DFT results

[DFT-PBEsol] GaAlPSb [P-4m2]: lowest optical-branch frequency at the BZ center (negative for an imaginary mode) = 54.46 cm^-1, average linear thermal expansion coefficient at 300 K = 4.888 ×10⁻⁶ K⁻¹, average Grüneisen parameter at 300 K = 0.630, molar heat capacity at constant pressure and 300 K = 90.04 J/(mol K), S(298.15 K) = 120.60 J/(mol K)